{"formula": "SiSnO4", "sg": "Cmmm", "xc": "PBEsol", "unit cell volume [Å³]": 119.5, "number of formula units Z": 2}
{"formula": "monoclinic SnTiSc2O7", "sg": "Cm", "xc": "r2SCAN", "unit cell volume [Å³]": 302.5, "number of atoms in the cell": 22, "volume per atom [Å³]": 13.75}
{"formula": "monoclinic Al2CoNa3O6", "sg": "C2/m", "xc": "r2SCAN", "unit cell volume [Å³]": 224.2, "number of atoms in the cell": 24}
{"formula": "rutile tungsten dioxide", "xc": "PBEsol", "unit cell volume (Z = 2) [Å³]": 66.01}
{"formula": "rhombohedral NiCoFe3", "sg": "R3m", "xc": "PET-OMat-S (machine-learned potential)", "remark": "not the ground state", "unit cell volume (hexagonal axes) [Å³]": 170.8, "number of atoms in the cell": 15, "volume per atom [Å³]": 11.38}
{"formula": "orthorhombic MnNa2S2", "sg": "Ibam", "xc": "HISS", "remark": "not the ground state", "unit cell volume [Å³]": 449.6, "number of atoms in the cell": 20}
{"formula": "tetragonal Ir5Rh", "sg": "P4/mmm", "xc": "r²SCAN+rVV10", "unit cell volume [Å³]": 84.00, "number of formula units Z": 1, "volume per atom [Å³]": 14.00}
{"formula": "tetragonal Ti4C5", "sg": "I4/m", "xc": "GFN1-xTB (tight binding)", "unit cell volume (Z = 2) [Å³]": 190.0}
{"formula": "trigonal AlGaN2", "sg": "P3m1", "xc": "rev-vdW-DF2", "unit cell volume [Å³]": 44.76, "number of atoms in the cell": 4, "volume per atom [Å³]": 11.19}
{"formula": "monoclinic Ga2In4N3As3", "sg": "Cm", "xc": "PET-OMAD-S (machine-learned potential)", "unit cell volume [Å³]": 468.2, "number of formula units Z": 2}
{"formula": "tetragonal AcKCl4", "sg": "P4/mmm", "xc": "MACE-MPA-0 (machine-learned potential)", "unit cell volume [Å³]": 190.0, "number of atoms in the cell": 6}
{"formula": "AlSnGeSb", "sg": "R3m", "xc": "r²SCAN+rVV10", "unit cell volume (hexagonal axes) [Å³]": 346.0, "number of atoms in the cell": 12}
{"formula": "tetragonal LaSr", "sg": "P4/mmm", "xc": "PET-OMAD-S (machine-learned potential)", "unit cell volume [Å³]": 82.64, "number of atoms in the cell": 2, "volume per atom [Å³]": 41.32}
{"formula": "rhombohedral PbSiAs2", "sg": "R3m", "xc": "PBE+D3(BJ)", "unit cell volume (hexagonal axes) [Å³]": 338.8, "number of atoms in the cell": 12}
{"formula": "Ba4Se3SI4", "sg": "C2", "xc": "PET-OMat-S (machine-learned potential)", "unit cell volume (Z = 2) [Å³]": 978.7, "volume per atom [Å³]": 40.78}
{"formula": "orthorhombic NbRb3S2Te2", "sg": "Fmm2", "xc": "r²SCAN+rVV10", "unit cell volume (32 atoms) [Å³]": 1202}
{"formula": "cubic CsGeBr3", "sg": "Pm-3m", "xc": "r2SCAN", "unit cell volume (5 atoms) [Å³]": 171.5}
{"formula": "tetragonal AlCuI4", "sg": "I-4", "xc": "PET-OMat-S+D3(BJ) (machine-learned potential)", "unit cell volume [Å³]": 414.9, "number of atoms in the cell": 12}
{"formula": "monoclinic ScY5Sb6", "sg": "C2/m", "xc": "PET-OMat-S (machine-learned potential)", "unit cell volume [Å³]": 700.8, "number of formula units Z": 2}
{"formula": "AsBi3Se2Te4", "sg": "Imm2", "xc": "PBEsol", "unit cell volume [Å³]": 577.2, "number of atoms in the cell": 20}
{"formula": "SnSi3Ge2N8", "sg": "Pm", "xc": "PBEsol", "unit cell volume (14 atoms) [Å³]": 167.0}
{"formula": "monoclinic ZrSi2O6", "sg": "C2/c", "xc": "r²SCAN+rVV10", "unit cell volume [Å³]": 457.2, "number of atoms in the cell": 36, "volume per atom [Å³]": 12.70}
{"formula": "Ba2Zn3As2O2", "sg": "I4/mmm", "xc": "PBEsol", "unit cell volume (Z = 2) [Å³]": 334.1}
{"formula": "AgZnBSe3", "sg": "P63/m", "xc": "r²SCAN+rVV10", "unit cell volume (Z = 2) [Å³]": 271.9}
{"formula": "hexagonal Zr5Ge3", "sg": "P63/mcm", "xc": "r2SCAN", "unit cell volume (Z = 2) [Å³]": 317.8, "volume per atom [Å³]": 19.86}
{"formula": "trigonal Mg2NaRb3Br8", "sg": "P-3m1", "xc": "r²SCAN+rVV10", "unit cell volume [Å³]": 485.8, "number of formula units Z": 1}
{"formula": "monoclinic lead sesquioxide", "sg": "P21/c", "xc": "HSE06", "unit cell volume (20 atoms) [Å³]": 312.2}
{"formula": "trigonal Mo2Nb3HfN6", "sg": "P3m1", "xc": "LDA", "unit cell volume [Å³]": 123.7, "number of atoms in the cell": 12}
{"formula": "tetragonal Ca3BN3", "sg": "P4/mmm", "xc": "r2SCAN", "unit cell volume [Å³]": 101.9, "number of atoms in the cell": 7}
{"formula": "Be8Si7CAs4P12", "sg": "P1", "xc": "HSE06", "unit cell volume [Å³]": 529.0, "number of formula units Z": 1, "volume per atom [Å³]": 16.53}
{"formula": "monoclinic Zr7HfC2N6", "sg": "Pm", "xc": "PBEsol", "unit cell volume [Å³]": 192.0, "number of atoms in the cell": 16}
{"formula": "Pb2SnSeTe2", "sg": "P3m1", "xc": "r2SCAN", "unit cell volume (Z = 1) [Å³]": 193.0, "volume per atom [Å³]": 32.16}